First-principles data

With r2SCAN, we obtain for the cobalt palladium sulfide Co₅Pd₈S₁₄ (space group C222, orthorhombic) a signed distance to the hull of all other phases (positive above) of 68 meV per atom and a density of states at the Fermi level of 0.27 per eV per atom. Calculations on the tantalum cobalt silicide TaCoSi (space group F4̄3m, cubic) with AM05 yield a lowest zone-centre optic mode frequency (negative when imaginary) of 270.6 cm^-1. With r2SCAN, we obtain for a neutral Zr vacancy (site 1 of 2) in Zr2TaWC4 (space group P2/m) (32-atom cell) a mean radial displacement of the defect's first coordination shell (positive outward) of 0.060 Å and a displacement d_max of the most displaced host atom of 0.168 Å. Calculations on the cesium neptunium iodide CsNpI₆ (space group R3̄m, rhombohedral) with r2SCAN+rVV10 yield a magnitude of the spin contribution to the neptunium magnetic moment in the presence of SOC of 2.84 Bohr magnetons and a net spin moment with SOC of 2.10 μB per formula unit. With r2SCAN, we obtain for the strontium iridium phosphide SrIr₃P₂ (space group C2/m, monoclinic) an electronic density of states N(EF) with SO coupling of 0.37 per eV per atom. With r2SCAN+rVV10, we obtain for ZnSe (110) deposited on CsAgO (110) a work of separation per unit area of 0.279 J/m2, a shortest distance across the interface of 2.72 Å and an interfacial dipole energy of 1.39 eV. With r2SCAN, we obtain for Sr2(HF)2(HF2)2(PF6)F (space group P4122) a band-gap shift per unit pressure of 94.9 meV/GPa, a calculated band-gap deformation potential dE_g/d ln V of -3.38 eV, a calculated direct band gap deformation potential ∂Eg,dir/∂ln V of -3.38 eV and a bulk modulus B of 35.6 GPa. With HSE06 + SOC, we obtain for hole carriers in yttrium indium hafnium selenide Y₃In₃HfSe₈ (space group R3̄m, rhombohedral) a peak τ-scaled power factor σS²/τ at 300 K of 2.4 ×10¹⁰ W/(m K² s), a peak τ-scaled power factor σS²/τ at 600 K of 6.6 ×10¹⁰ W/(m K² s) and a peak τ-scaled power factor σS²/τ at 900 K of 12 ×10¹⁰ W/(m K² s). With r2SCAN, we obtain for Y3CoAg (space group P-1) a bulk modulus B0 of 54 GPa. Calculations on C₁₈H₁₂Cl₃OP (space group P1̄, triclinic) with r2SCAN+rVV10 yield a nearest-neighbour C–H distance of 1.08 Å, a NN C–C separation of 1.39 Å, a nearest-neighbour P–O distance of 1.49 Å and a nearest-neighbour C–Cl distance of 1.73 Å. Calculations on Pm-3m ScAl3(100) on Fm-3m NdS(100) with r2SCAN+rVV10 yield a work of separation per unit area of 1.99 J/m2, a shortest distance across the interface of 2.64 Å and a Φ(film) − Φ(substrate) of 1.22 eV. Calculations on Ni7Au (space group Fm-3m) with r2SCAN yield a magnitude of the spin contribution to the nickel magnetic moment in the presence of SOC of 0.79 Bohr magnetons and a net spin moment with SOC of 5.20 μB per formula unit.